Calculated properties

DySBr in Pmmn by r2SCAN-L (remark: doubtful: it includes the strain energy of another functional's geometry) -> formation enthalpy -2.2 eV atom⁻¹
Rh₂Ga₉ in Pc by r²SCAN -> formation enthalpy -0.3 eV atom⁻¹
Pd₃Ga₂ in R-3m by r²SCAN -> EFG tensor eigenvalue Vzz for Ga 6.30 ×10²¹ V/m², EFG asymmetry (Ga) 0.00, magnitude of CQ(Ga) 26.0 MHz, position of the highest-frequency peak in the gallium NQR spectrum 13.0 MHz
Sc2PdSi3 in Cm by r²SCAN -> reflectance at 450 nm 52 %, reflectance at 550 nm 52 %, reflectance at 633 nm 53 %, reflectance at 650 nm 54 %
B2 TiNi in Pm-3m by vdW-DF-cx -> formation enthalpy -0.4 eV atom⁻¹; vs measured: formation enthalpy = -67 kJ/mol (B2)
Sc₅Co₄Pt in P4/mmm by r2SCAN+SOC -> spin-only magnetisation 0.09 T
D019 yttrium trialuminide by r²SCAN -> volume per atom 20 Å^3/atom
Pb₂Sn₃O₈ in C2/m by HSE06 -> calculated direct band gap 3.500 eV